DFT results

Calculations on C2Fe2Y in Fddd, No. 70 with r²SCAN (remark: metallic, and in good metals electrons carry most of the heat) yield a bulk modulus divided by modulus of rigidity of 2.95, a longitudinal sound velocity of 7.13 km s⁻¹, a shear wave velocity of 3.44 km s⁻¹, an average sound speed v_avg of 3.87 km s⁻¹, a Debye temperature (Θ_D) of 517 K and a κ_min of 1.6 W m-1 K-1.